Crystal  Symmetry  Method  Remark  Result
Sn  P63/mmc  DFT (PBEsol)  -  volume of the unit cell (8 atoms) 278.8 Å³
TaCoGe  P4/nmm  HSE06 hybrid DFT  -  cell volume V (6 atoms) 83.09 Å³
Co2NiSi6  I4/mmm  SevenNet-l3i5 (machine-learned potential)  -  cell volume V 232.5 Å³; number of atoms in the cell 18
hcp Mg  -  r2SCAN meta-GGA  -  unit cell volume (2 atoms) 45.13 Å³; volume per atom 22.57 Å³
CsTaB2O6  Pmn21  r2SCAN meta-GGA  -  cell volume V (20 atoms) 292.4 Å³
RhPtTi2  P4/mmm  DFT (PBEsol)  -  cell volume 59.76 Å³; number of atoms in the cell 4
MgSc3O  Pm-3m  optB88-vdW  -  cell volume V 89.99 Å³; number of formula units Z 1
perfluoronaphthalene (C10F8)  -  rVV10  doubtful: two programs disagree under rVV10  unit cell volume 431.4 Å³; number of formula units Z 2